DFT results

compound; symmetry; method; result
NaSrAs3O9·3H2O; P-1; r²SCAN0; "unit cell volume 555.7 Å³; number of atoms in the cell 46; volume per atom 12.08 Å³"
Rb2ClF·2H2O; Pmm2; r2SCAN; unit cell volume (Z = 1) 174.8 Å³